formula & symmetry & system & functional & hole mass (harmonic mean over directions) [m_e] \\
\hline
Sc$_{3}$YGa$_{2}$N$_{6}$ & No. 8 & lattice fixed to that of Sc$_{3}$YAl$_{2}$N$_{6}$ & GGA-PBEsol & 0.633 \\